Computed values

We ran DFT-r2SCAN on AlNb5W4 in P4/mmm and found that its heat of formation is -0.08 eV atom⁻¹.
We ran DFT-r2SCAN on Zr8ON2 in C2/m and found that its mean atoms-in-molecules (AIM) basin volume for Zr is 19.7 Å^3, its mean atoms-in-molecules (AIM) basin volume for O is 10.3 Å^3 and its mean atoms-in-molecules (AIM) basin volume for N is 12.7 Å^3.
When Rh2Zn5 in Pbam is calculated with DFT-r2SCAN, the number of electrons in occupied 4d states per Rh atom is 8.9, the DOS-weighted average of E − EF over occupied Rh 4d states is -2.70 eV, the number of electrons in occupied 3d states per Zn atom is 10 and the DOS-weighted average of E − EF over occupied Zn 3d states is -7.55 eV.
When Ba3F3N in P21/m is calculated with DFT-r2SCAN, the elastic stiffness constant C11 is 74.7 GPa, the elastic stiffness constant C12 is 31.8 GPa, the elastic stiffness constant C13 is 32.0 GPa, the elastic stiffness constant C22 is 86.8 GPa, the elastic stiffness constant C23 is 37.0 GPa and the elastic stiffness constant C33 is 67.1 GPa.
We ran r²SCAN with HSE06 band edges on a vanadium dopant on a Cd site in Cd4OS3 in Pmn21 (2a site at (0, 0.82, 0.45)) (remark: further charges may be stable) and found that its charge-state transition level (+2/+3) referenced to the VBM is 0.30 eV, its charge-state transition level (+2/+3) under the CBM is 1.46 eV, its charge-state transition level (+1/+2) referenced to the VBM is 0.72 eV and its charge-state transition level (+1/+2) under the CBM is 1.05 eV.
When InAl3P3Sb in Pmm2 (+3% biaxial strain in the (001) plane) is calculated with DFT-PBEsol, the volume per atom is 24.2 Å3/atom.
We ran r²SCAN+U+rVV10 on Cl8Cu2MnTl in P-1 and found that its electron effective mass me* at 14° to [1−10] is 1.6 m0, its electron effective mass me* at 11° to [11−1] is 4.5 m0 and its electron effective mass me* at 13° to [111] is 24 m0.
We ran r²SCAN+rVV10, Reuss's bound at 300 K on GdSI in Pmmn and found that its Reuss bulk modulus KR at room temperature (r2SCAN) is 11.7 GPa.
We ran DFT-r2SCAN on CaP2Rh4 in P42/mnm and found that its N_3d(EF) of Ca in states/(eV·Ca atom) is 0.18, its N_4d(EF) of Rh in states/(eV·Rh atom) is 0.54 and its N_3p(EF) of P in states/(eV·P atom) is 0.21.
When Fm-3m Rh2P(110) on P63mc AlN(11-20) is calculated with r²SCAN+rVV10, the shortest interatomic distance across the interface is 2.13 angstrom and the interfacial dipole is 0.54 eV.
When Sc3RhO6 in R-3 is calculated with DFT-r2SCAN, the calculated density is 4.77 g/cc, the decomposition energy (negative if stable) is 5 meV per atom and the E_coh per atom is 6.57 eV atom⁻¹.
When Ca vacancy in Li2CaGeO4 in I-42m is calculated with r²SCAN with HSE06 band edges, the ZPL (e⁻ capture at q = -1) is 4.29 eV, the E_rel (e⁻ capture at q = -1) is 1.24 eV, the average vibrational quantum for electron capture by a centre of charge -1 is 62 meV, the Huang–Rhys factor S (lower bound, electron capture, q = -1) is 20.0, the classical activation energy for non-radiative electron capture by a centre of charge -1 is 1.87 eV and the peak emission energy Eem for electron capture at charge -1 (if radiative) is 3.05 eV.